Compound; Symmetry; Functional; Unit cell volume (Z = 2) [Å³]
Al3AsSb2; P3m1; PBE; 334.0